Within r2SCAN, ordered Hf0.75Zr0.25Pd3 (P4/mmm) is found to have a formation energy of -0.85 eV/atom.
Within r2SCAN, Cu8 Sc3 Y1 (P3m1) is found to have a formation energy of -0.21 eV/atom.